We ran r²SCAN+rVV10 on Ga2RuBr8 (C2/m) and found that its electron mass (at 11° from [101]) is 0.70 m_e, its electron mass (along b) is 1.5 m_e and its electron mass (at 28° from [10−1]) is 3.4 m_e.

When Ni2Sb3Te (Pm) is calculated with r²SCAN (remark: metallic, and in good metals electrons carry most of the heat), the bulk over shear modulus is 2.01, the longitudinal sound speed is 4.41 km/s, the transverse sound speed is 2.41 km/s, the mean sound speed is 2.69 km/s, the Debye temperature is 288 K and the minimum lattice thermal conductivity is 0.66 W/(m K).

When AgAl (P213) is calculated with DFT-LDA, the density of states within about 0.2 eV of the Fermi level is 0.213 states/eV per atom.

We ran HSE on Cs2BaSrF6 (P21/c) and found that its computed least direct gap is 8.10 eV and its computed band gap with spin-orbit coupling is 8.05 eV.

We ran HSE on a B–vacancy defect pair (BC–VSi) in 4H-carborundum (remark: B_C–v_Si(-2) can rearrange into a lower defect; B_C–v_Si can rearrange into a lower defect) and found that its transition level above valence band (-2/-3) is 2.64 eV and its transition level below conduction band (-2/-3) is 0.50 eV.

When MnAu8Cu2 (C2/m) ((100) plane strained biaxially by +1.5%) is calculated with HSE, the computed band gap is 0.00 eV.

When CrFeIr2 (P2/m) is calculated with GGA-PBEsol, the density of states within about 0.2 eV of the Fermi level is 0.975 states/eV per atom, the spin polarisation near the Fermi level is 13.37 % and the largest spin moment on one atom is 1.301 μB.

We ran r²SCAN on Sr2PtIrN2 (Pmmm) and found that its unscreened plasma energy of free electrons is 5.17 eV, its least unscreened plasma energy over polarisations is 1.41 eV, its lowest plasmon is 13.51 eV, its plasmonic quality −ε1/ε2 at 633 nm is 0.15 and its sunlight absorbed by an opaque piece is 46 %.